DFT results

r2SCAN+U and HSE06 gives h-MnScO3 a largest shear thickness coupling k2 of 0.7 %, a largest clamped film e31f of 0.37 C/m² and a largest harvesting figure of 1.0 GPa.

r²SCAN gives KGe3TaO9 in P-6c2, No. 188 a largest shear thickness coupling k2 of 0.1 %, a largest clamped film e31f of 0.08 C/m² and a largest harvesting figure of 0.07 GPa.

r²SCAN predicts that Zn2InPN4 in Pmn2_1, No. 31 has a largest shear thickness coupling k2 of 3.9 %, a largest clamped film e31f of 0.89 C/m² and a largest harvesting figure of 7.8 GPa.

r2SCAN+rVV10 and r2SCAN predicts that Ag2CdSiTe3Se in Cm, No. 8 has a largest shear thickness coupling k2 of 1.2 %, a largest clamped film e31f of 0.20 C/m² and a largest harvesting figure of 0.4 GPa.

r²SCAN predicts that Li3AlSiO5 in Pna2_1, No. 33 has a largest shear thickness coupling k2 of 9.5 %, a largest clamped film e31f of 0.68 C/m² and a largest harvesting figure of 7.0 GPa.

r2SCAN+rVV10 and r2SCAN predicts that Cd3ZnTe4 in I-42m has a largest shear thickness coupling k2 of 0.2 %, a largest clamped film e31f of 0.07 C/m² and a largest harvesting figure of 0.1 GPa.

r²SCAN gives Ga2SeS2 in Cc, No. 9 a largest shear thickness coupling k2 of 1.7 %, a largest clamped film e31f of 0.27 C/m² and a largest harvesting figure of 0.71 GPa.

r2SCAN and HSE06 predicts that Gd3MgAlS7 in P6_3, No. 173 has a largest shear thickness coupling k2 of 3.9 %, a largest clamped film e31f of 0.48 C/m² and a largest harvesting figure of 1.7 GPa.

r²SCAN gives Ag2CdSiSe2S2 in C2, No. 5 a largest shear thickness coupling k2 of 4.5 %, a largest clamped film e31f of 0.34 C/m² and a largest harvesting figure of 1.3 GPa.

r²SCAN predicts that Y3CuSiS7 in P6_3, No. 173 has a largest shear thickness coupling k2 of 15.6 %, a largest clamped film e31f of 1.32 C/m² and a largest harvesting figure of 10.0 GPa.

r²SCAN gives Cu3VTe2S2 in Cmm2, No. 35 a largest shear thickness coupling k2 of 2.1 %, a largest clamped film e31f of 0.20 C/m² and a largest harvesting figure of 0.53 GPa.

r2SCAN+rVV10 and r2SCAN predicts that CdSb2 in Pna21 has a largest shear thickness coupling k2 of 0.3 %, a largest clamped film e31f of 0.13 C/m² and a largest harvesting figure of 0.14 GPa.

r2SCAN+U and HSE06 gives CaGe2VO7 in C2, No. 5 a largest shear thickness coupling k2 of 28.7 %, a largest clamped film e31f of 2.48 C/m² and a largest harvesting figure of 26.8 GPa.

r²SCAN predicts that Ba3Ta6Si4O26 in P-62m has a largest shear thickness coupling k2 of 2.0 %, a largest clamped film e31f of 0.76 C/m² and a largest harvesting figure of 3.2 GPa.

r2SCAN+U and HSE06 predicts that NaDyNiWO6 in P21 has a largest shear thickness coupling k2 of 2.8 %, a largest clamped film e31f of 0.43 C/m² and a largest harvesting figure of 1.3 GPa.

r²SCAN predicts that wurtzite ZnSe in P6_3mc, No. 186 has a largest shear thickness coupling k2 of 0.1 %, a largest clamped film e31f of 0.06 C/m² and a largest harvesting figure of 0 GPa.

r2SCAN+rVV10 and r2SCAN predicts that SeS in P1, No. 1 has a largest shear thickness coupling k2 of 42.2 %, a largest clamped film e31f of 0.63 C/m² and a largest harvesting figure of 5.0 GPa.

r2SCAN+rVV10 and r2SCAN gives Pb15TiO17 in Pmm2, No. 25 a largest shear thickness coupling k2 of 1.3 %, a largest clamped film e31f of 0.10 C/m² and a largest harvesting figure of 0.1 GPa.

r²SCAN predicts that MgAl2GeN4 in I-42m, No. 121 has a largest shear thickness coupling k2 of 2.7 %, a largest clamped film e31f of 0.66 C/m² and a largest harvesting figure of 5.7 GPa.

r²SCAN gives ordered ZnSe0.25S0.75 in R3m, No. 160 a largest shear thickness coupling k2 of 0.2 %, a largest clamped film e31f of 0.09 C/m² and a largest harvesting figure of 0.1 GPa.

r²SCAN predicts that Ba8In8O19 in Cm, No. 8 has a largest shear thickness coupling k2 of 2.1 %, a largest clamped film e31f of 0.65 C/m² and a largest harvesting figure of 2.4 GPa.

r2SCAN+rVV10 and r2SCAN predicts that CdZn4Te4S in Imm2, No. 44 has a largest shear thickness coupling k2 of 0.0 %, a largest clamped film e31f of 0.03 C/m² and a largest harvesting figure of 0 GPa.

r²SCAN predicts that YIn(PO4)2 in I-4m2, No. 119 has a largest shear thickness coupling k2 of 0.7 %, a largest clamped film e31f of 0.26 C/m² and a largest harvesting figure of 0.85 GPa.

r2SCAN+rVV10 and PBEsol+U predicts that Ba3V2Se3S4 in P63 has a largest shear thickness coupling k2 of 3.2 %, a largest clamped film e31f of 0.45 C/m² and a largest harvesting figure of 1.3 GPa.

r²SCAN predicts that Mg2Si2As3P in C2 has a largest shear thickness coupling k2 of 0.8 %, a largest clamped film e31f of 0.21 C/m² and a largest harvesting figure of 0.5 GPa.

r²SCAN gives LaZnAl11O19 in P6_3mc, No. 186 a largest shear thickness coupling k2 of 0.4 %, a largest clamped film e31f of 0.23 C/m² and a largest harvesting figure of 0.48 GPa.